First-principles data

Within r²SCAN with HSE06 band edges, a magnesium substitutional on scandium (Mg_Sc) in orthorhombic ScTaO4 (Pnc2) (remark: further charges may be stable) is found to have an emission width at 300 K (electron capture at charge 0) of 0.72 eV.

Within r²SCAN+rVV10 with HSE06 band edges, a manganese substitutional on scandium (Mn_Sc) in monoclinic Sr3ScP3 (P2_1/c) (remark: further charges may be stable) is found to have an emission width at 300 K (electron capture at charge 0) of 0.33 eV.

Within r²SCAN with HSE06 band edges, a nitrogen substitutional on oxygen (N_O) in trigonal La2O2Se (P-3m1) is found to have an emission width at 300 K (electron capture at charge 0) of 0.44 eV.

A missing sulfur atom (v_S) in orthorhombic MgZn2S3 (Imm2) (4d site at (0, 0.17, 0.26)) was studied in r²SCAN with HSE06 band edges, where its emission width at 300 K (electron capture at charge +1) equals 0.63 eV.

Within r²SCAN with HSE06 band edges, an aluminum substitutional on hafnium (Al_Hf) in monoclinic Ba2Hf3O8 (C2/m) (Wyckoff position 4h (0, 0.26, 0.5)) is found to have an emission width at 300 K (electron capture at charge 0) of 0.74 eV.

Within r²SCAN with HSE06 band edges, a Sm atom occupying a Mg lattice site in Mg3WO6 (R-3) (remark: further charges may be stable) is found to have an emission width at 300 K (hole capture at charge 0) of 0.69 eV.

Interstitial Ga in chalcopyrite AgGaS2 (I-42d) was studied in r²SCAN with HSE06 band edges (remark: further charges may be stable), where its emission width at 300 K (electron capture at charge +2) equals 0.32 eV.

Within r²SCAN with HSE06 band edges, a titanium substitutional on niobium (Ti_Nb) in monoclinic Sr2NbN3 (C2/c) is found to have an emission width at 300 K (electron capture at charge 0) of 0.42 eV.

Within HSE06 hybrid DFT, a cobalt substitutional on magnesium (Co_Mg) in MgO is found to have an emission width at 300 K (hole capture at charge -1) of 0.75 eV.

Within r²SCAN with HSE06 band edges, a missing fluorine atom (v_F) in monoclinic SrAlF5 (P2_1/c) (Wyckoff position 4e at (0.22, 0.61, 0.85)) is found to have an emission width at 300 K (hole capture at charge 0) of 0.96 eV.

Within r²SCAN with HSE06 band edges, N on O's site in ScAlO3 perovskite (Pnma) (site 8d at 0.19 0.56 0.69) (remark: further charges may be stable) is found to have an emission width at 300 K (electron capture at charge 0) of 0.74 eV.

A phosphorus antisite on the gallium site (P_Ga) in cubic ordered In0.875Ga0.125P (F-43m) was studied in r²SCAN+rVV10 with HSE06 band edges (remark: further charges may be stable), where its emission width at 300 K (electron capture at charge +2) equals 0.25 eV.

Within r²SCAN with HSE06 band edges, a lanthanum antisite on the calcium site (La_Ca) in monoclinic Ca2LaNbO6 (Pc) (Wyckoff site 2a, x = 0, y = 0.19, z = 0) (remark: further charges may be stable) is found to have an emission width at 300 K (hole capture at charge 0) of 0.65 eV.

Within r²SCAN with HSE06 band edges, a phosphorus substitutional on nitrogen (P_N) in tetragonal BeCN2 (I-42d) (remark: further charges may be stable) is found to have an emission width at 300 K (hole capture at charge -2) of 0.63 eV.

A nitrogen substitutional on tellurium (N_Te) in tetragonal MgInAlTe4 (I-4) was studied in r²SCAN+rVV10 with HSE06 band edges (remark: further charges may be stable), where its emission width at 300 K (electron capture at charge 0) equals 0.30 eV.

Within r²SCAN with HSE06 band edges, a silicon substitutional on arsenic (Si_As) in monoclinic Li4InAsO6 (C2) (remark: further charges may be stable) is found to have an emission width at 300 K (electron capture at charge 0) of 0.79 eV.

Within r²SCAN with HSE06 band edges, an iron interstitial defect (Fe_i) in α-Al2O3 (R-3c) (remark: further charges may be stable) is found to have an emission width at 300 K (electron capture at charge +3) of 0.77 eV.

V on Sn's site in Ca2PtSnO6 (P21/c) was studied in r²SCAN with HSE06 band edges, where its emission width at 300 K (hole capture at charge 0) equals 0.40 eV.

A nitrogen substitutional on oxygen (N_O) in rhombohedral Ba3(PO4)2 (R-3m) (Wyckoff position 18h (0.15, 0.85, 0.57)) was studied in r²SCAN with HSE06 band edges, where its emission width at 300 K (electron capture at charge 0) equals 0.74 eV.

B on Si's site in Ca5Si2O8(CO3) (P21/c) (site 4e at 0.44 0.22 0.37) was studied in r²SCAN with HSE06 band edges, where its emission width at 300 K (electron capture at charge 0) equals 0.78 eV.

Within r²SCAN with HSE06 band edges, a missing oxygen atom (v_O) in monoclinic DyMoO4Cl (C2/m) (4i Wyckoff site with reduced coordinates (0.46, 0, 0.2)) (remark: further charges may be stable) is found to have an emission width at 300 K (hole capture at charge +1) of 0.72 eV.

Within HSE06 hybrid DFT, a niobium substitutional on zirconium (Nb_Zr) in tetragonal ordered Hf0.75Zr0.25O2 (I-42m) is found to have an emission width at 300 K (hole capture at charge 0) of 0.71 eV.

Ga on Cu's site in CuAuGa2O4 (P-6m2) was studied in r²SCAN with HSE06 band edges (remark: further charges may be stable), where its emission width at 300 K (electron capture at charge +1) equals 0.31 eV.

A missing zinc atom (v_Zn) in rhombohedral ordered Mg0.8Zn0.2Se (R3m) was studied in r²SCAN+rVV10 with HSE06 band edges (remark: further charges may be stable), where its emission width at 300 K (electron capture at charge -1) equals 0.40 eV.

Within r²SCAN+rVV10 with HSE06 band edges, Zn vacancy in ZnIn2Se2S2 (P1) (remark: further charges may be stable) is found to have an emission width at 300 K (electron capture at charge -1) of 0.33 eV.

Within r²SCAN with HSE06 band edges, a cadmium antisite on the arsenic site (Cd_As) in chalcopyrite CdSiAs2 is found to have an emission width at 300 K (hole capture at charge 0) of 0.25 eV.

Within r²SCAN with HSE06 band edges, Sb vacancy in MgTa2Ir3Sb3 (Cc) (site 4a at 0.24 0.08 0.76) (remark: further charges may be stable) is found to have an emission width at 300 K (hole capture at charge -2) of 0.18 eV.

Within r²SCAN with HSE06 band edges, a missing oxygen atom (v_O) in trigonal SrGeTeO6 (P312) (remark: further charges may be stable) is found to have an emission width at 300 K (electron capture at charge +1) of 0.74 eV.

A missing barium atom (v_Ba) in monoclinic Ba3In2P4 (C2/c) (Wyckoff position 4e at (0, 0.1, 0.25)) was studied in r²SCAN+rVV10 with HSE06 band edges, where its emission width at 300 K (electron capture at charge +4) equals 0.44 eV.

Within r²SCAN+rVV10 with HSE06 band edges, a missing fluorine atom (v_F) in triclinic SbOF3 (P-1) (2i Wyckoff site with reduced coordinates (0.4, 0.13, 0.27)) is found to have an emission width at 300 K (hole capture at charge 0) of 0.79 eV.

Within r²SCAN+rVV10 with HSE06 band edges, S vacancy in Ba4SeS3 (Cmmm) (site 4e at 0.25 0.25 0) (remark: further charges may be stable) is found to have an emission width at 300 K (hole capture at charge +1) of 0.44 eV.

An iron substitutional on hafnium (Fe_Hf) in triclinic Hf2ON2 (P1) (Wyckoff site 1a, x = 0.04, y = 0.25, z = 0.78) was studied in r²SCAN with HSE06 band edges (remark: further charges may be stable), where its emission width at 300 K (hole capture at charge -2) equals 0.52 eV.